DFT results

Pt1 S2 Se2 Ti1 (space group P3̄m1, no. 164) was studied in rVV10, where its volume of the unit cell equals 125.6 Å³ and its number of atoms in the cell equals 6.
magnesium titanate (MgTiO₃) (space group P1̄, no. 2) was studied in r²SCAN+rVV10, where its unit cell volume (10 atoms) equals 140.1 Å³ and its volume per atom equals 14.01 Å³.
Within DFT (r2SCAN), CaPt3P (space group P4/nmm) is found to have a conventional cell volume (Z = 2) of 176.0 Å³.
Al1 In1 Se2 (space group Pnma, no. 62) was studied in r²SCAN+rVV10, where its conventional cell volume (16 atoms) equals 433.2 Å³.
Within DFT (r2SCAN), Al1 Ga2 In2 P5 (space group Imm2, no. 44) is found to have a volume of the unit cell of 447.7 Å³, a number of atoms in the cell of 20 and a volume per atom of 22.38 Å³.
ZnCd3SSe2Te (space group Cm) was studied in hybrid DFT (HSE06), where its unit cell volume equals 446.6 Å³ and its number of formula units Z equals 2.
Al1 Fe1 Ni1 Ti1 (space group F4̄3m, no. 216) was studied in DFT (PBEsol), where its unit cell volume equals 193.4 Å³ and its number of formula units Z equals 4.
Within r²SCAN-L, TiNiCuZn (space group F-43m) is found to have a unit cell volume of 206.4 Å³ and a number of formula units Z of 4.
Within PET-OMat-S (machine-learned potential), Cr1 F4 Mn1 (space group Cmmm, no. 65) is found to have a unit cell volume of 162.8 Å³ and a number of atoms in the cell of 12.
B4 Ir4 Y1 (space group P4₂/nmc, no. 137) was studied in DFT (r2SCAN), where its volume of the unit cell (18 atoms) equals 214.9 Å³ and its volume per atom equals 11.94 Å³.
Rh7Cd (space group Fm-3m) was studied in PET-OMat-S (machine-learned potential), where its unit cell volume (32 atoms) equals 469.9 Å³.
RbB4CN3 (space group P-62m) was studied in DFT (r2SCAN), where its unit cell volume (27 atoms) equals 387.7 Å³.
B2 Co1 Ni1 Y1 (space group I4̄m2, no. 119) was studied in hybrid DFT (HSE06), where its cell volume V equals 115.9 Å³ and its number of atoms in the cell equals 10.
S3 Sn4 Te1 (space group Pm3̄m, no. 221) was studied in r²SCAN+rVV10, where its volume of the conventional unit cell equals 210.6 Å³ and its number of formula units Z equals 1.
Within HSEsol, Ag1 Au1 Cl1 I1 (space group Cc, no. 9) is found to have a unit-cell volume of 496.6 Å³ and a number of atoms in the cell of 16.
Within MS-PBEl, Cl1 H1 O1 Sr1 (space group P6₃mc, no. 186) is found to have a unit cell volume of 156.8 Å³, a number of formula units Z of 2 and a volume per atom of 19.60 Å³.
Al4 Cu1 Ir2 Ni1 (space group Cmmm, no. 65) was studied in MACE-MPA-0 (machine-learned potential), where its unit cell volume equals 210.2 Å³ and its number of formula units Z equals 2.
Within DFT (r2SCAN), Ag1 La1 Se1 Te1 (space group R3̄m, no. 166) is found to have a unit cell volume (hexagonal axes, Z = 6) of 714.1 Å³ and a volume per atom of 29.76 Å³.
layered Li2MnO3 (space group C2/m) was studied in DFT-LDA, where its volume of the unit cell (24 atoms) equals 186.8 Å³ and its volume per atom equals 7.784 Å³.
Within DFT (PBE), Ba2 Hf1 O6 Ta1 (space group P4/mmm, no. 123) is found to have a unit-cell volume (10 atoms) of 143.6 Å³.
Within DFT (r2SCAN), Cs2 Ga1 H3 O14 P4 (space group P2₁/c, no. 14) is found to have a volume of the conventional unit cell (48 atoms) of 679.2 Å³ and a volume per atom of 14.15 Å³.
Within DFT (r2SCAN), Fe24 Ti1 Zn7 (space group Cm, no. 8) is found to have a volume of the unit cell (64 atoms) of 788.5 Å³.
Within PBE+D3(BJ), P2 Pb1 Si1 (space group R3m, no. 160) is found to have a volume of the unit cell (hexagonal axes, Z = 3) of 304.8 Å³.
C5 W6 (space group C2/m, no. 12) was studied in DFT (PBEsol), where its unit cell volume equals 237.8 Å³ and its number of formula units Z equals 2.
Within SG4, MgBe3SeTe3 (space group R3m) is found to have a conventional cell volume (hexagonal axes) of 550.9 Å³, a number of atoms in the cell of 24 and a volume per atom of 22.95 Å³.
Mo1 Te6 V2 (space group C2/m, no. 12) was studied in DFT-LDA, where its unit cell volume equals 430.7 Å³ and its number of formula units Z equals 2.
Within SCAN, Ru1 Ti3 (space group Cmcm, no. 63) is found to have a conventional cell volume (16 atoms) of 246.7 Å³.
Within DFT (r2SCAN), Al4 Fe1 La1 (space group Pmma, no. 51) is found to have a unit cell volume of 222.1 Å³ and a number of formula units Z of 2.
Within MACE-MPA-0 (machine-learned potential), Mn3 Ta2 Ti1 (space group P4/mmm, no. 123) is found to have a unit cell volume (6 atoms) of 84.00 Å³ and a volume per atom of 14.00 Å³.
HfZrN2 (space group P-3m1) was studied in DFT-LDA, where its unit cell volume equals 90.94 Å³ and its number of formula units Z equals 2.
Gd1 K1 Po2 (space group P6₃/mmc, no. 194) was studied in DFT (r2SCAN), where its cell volume equals 312.2 Å³, its number of formula units Z equals 2 and its volume per atom equals 39.02 Å³.
titanium nitride (TiN) (space group P6̄m2, no. 187) was studied in PET-OMat-S (machine-learned potential), where its unit cell volume equals 19.72 Å³, its number of atoms in the cell equals 2 and its volume per atom equals 9.861 Å³.